Computed values

With r²SCAN, we obtain for A15 Zr3Au a resistivity temperature coefficient α at 300 K of 0.36 % per K, a resistivity ρ at T = 77 K of 8.8 μΩ cm, a ρ_wire (8 nm, 300 K, best of three axes) of 65 μΩ cm, a current-weighted electron mean free path at 300 K of 3.4 nm, a τ_Drude (300 K) of 6.9 fs and a Wiedemann–Franz estimate of κ_e at T = 300 K of 14 W m⁻¹ K⁻¹.
Calculations on TiP-type HfAs with PBEsol + SOC yield a resistivity temperature coefficient α at 300 K of 0.36 % per K, a resistivity ρ at T = 77 K of 7.0 μΩ cm, a ρ_wire (8 nm, 300 K, best of three axes) of 63 μΩ cm, a current-weighted electron mean free path at 300 K of 9.7 nm, a τ_Drude (300 K) of 19 fs and a Wiedemann–Franz estimate of κ_e at T = 300 K of 18 W m⁻¹ K⁻¹.
Calculations on Ca2AgSi3 in Fmmm with r²SCAN yield a resistivity temperature coefficient α at 300 K of 0.38 % per K, a resistivity ρ at T = 77 K of 6.3 μΩ cm, a ρ_wire (8 nm, 300 K, best of three axes) of 84 μΩ cm, a current-weighted electron mean free path at 300 K of 15 nm, a τ_Drude (300 K) of 28 fs and a Wiedemann–Franz estimate of κ_e at T = 300 K of 16 W m⁻¹ K⁻¹.
Calculations on Ta4CoP in P4/mcc with PBEsol + SOC yield a resistivity temperature coefficient α at 300 K of 0.37 % per K, a resistivity ρ at T = 77 K of 23 μΩ cm, a ρ_wire (8 nm, 300 K, best of three axes) of 170 μΩ cm, a current-weighted electron mean free path at 300 K of 3.7 nm, a τ_Drude (300 K) of 14 fs and a Wiedemann–Franz estimate of κ_e at T = 300 K of 4.9 W m⁻¹ K⁻¹.
With r²SCAN, we obtain for BaPt in P6_3/mmc a resistivity temperature coefficient α at 300 K of 0.34 % per K, a resistivity ρ at T = 77 K of 6.4 μΩ cm, a ρ_wire (8 nm, 300 K, best of three axes) of 61 μΩ cm, a current-weighted electron mean free path at 300 K of 19 nm, a τ_Drude (300 K) of 32 fs and a Wiedemann–Franz estimate of κ_e at T = 300 K of 26 W m⁻¹ K⁻¹.
With r²SCAN, we obtain for Y4Co3Ga16 in P4/mmm a resistivity temperature coefficient α at 300 K of 0.36 % per K, a resistivity ρ at T = 77 K of 4.0 μΩ cm, a ρ_wire (8 nm, 300 K, best of three axes) of 55 μΩ cm, a current-weighted electron mean free path at 300 K of 16 nm, a τ_Drude (300 K) of 25 fs and a Wiedemann–Franz estimate of κ_e at T = 300 K of 28 W m⁻¹ K⁻¹.
Calculations on Zr5C3N2 in R-3m with r²SCAN yield a resistivity temperature coefficient α at 300 K of 0.48 % per K, a resistivity ρ at T = 77 K of 0.81 μΩ cm, a ρ_wire (8 nm, 300 K, best of three axes) of 27 μΩ cm, a current-weighted electron mean free path at 300 K of 11 nm, a τ_Drude (300 K) of 12 fs and a Wiedemann–Franz estimate of κ_e at T = 300 K of 55 W m⁻¹ K⁻¹.
With r²SCAN, we obtain for HfTi3N4 in Cmmm a resistivity temperature coefficient α at 300 K of 0.42 % per K, a resistivity ρ at T = 77 K of 2.2 μΩ cm, a ρ_wire (8 nm, 300 K, best of three axes) of 26 μΩ cm, a current-weighted electron mean free path at 300 K of 3.3 nm, a τ_Drude (300 K) of 4.5 fs and a Wiedemann–Franz estimate of κ_e at T = 300 K of 33 W m⁻¹ K⁻¹.
With r²SCAN, we obtain for Sc2AsS in R-3m a resistivity temperature coefficient α at 300 K of 0.38 % per K, a resistivity ρ at T = 77 K of 2.0 μΩ cm, a ρ_wire (8 nm, 300 K, best of three axes) of 37 μΩ cm, a current-weighted electron mean free path at 300 K of 7.9 nm, a τ_Drude (300 K) of 11 fs and a Wiedemann–Franz estimate of κ_e at T = 300 K of 39 W m⁻¹ K⁻¹.
Calculations on La2IrIn8 in P4/mmm with PBEsol + SOC yield a resistivity temperature coefficient α at 300 K of 0.34 % per K, a resistivity ρ at T = 77 K of 4.9 μΩ cm, a ρ_wire (8 nm, 300 K, best of three axes) of 32 μΩ cm, a current-weighted electron mean free path at 300 K of 8.1 nm, a τ_Drude (300 K) of 11 fs and a Wiedemann–Franz estimate of κ_e at T = 300 K of 31 W m⁻¹ K⁻¹.
With r²SCAN, we obtain for YIr3B2 in P6/mmm a resistivity temperature coefficient α at 300 K of 0.36 % per K, a resistivity ρ at T = 77 K of 10 μΩ cm, a ρ_wire (8 nm, 300 K, best of three axes) of 35 μΩ cm, a current-weighted electron mean free path at 300 K of 4.4 nm, a τ_Drude (300 K) of 5.2 fs and a Wiedemann–Franz estimate of κ_e at T = 300 K of 15 W m⁻¹ K⁻¹.
Calculations on NbW6Mo in P4/mmm with PBEsol + SOC yield a resistivity temperature coefficient α at 300 K of 0.37 % per K, a resistivity ρ at T = 77 K of 0.80 μΩ cm, a ρ_wire (8 nm, 300 K, best of three axes) of 21 μΩ cm, a current-weighted electron mean free path at 300 K of 19 nm, a τ_Drude (300 K) of 19 fs and a Wiedemann–Franz estimate of κ_e at T = 300 K of 110 W m⁻¹ K⁻¹.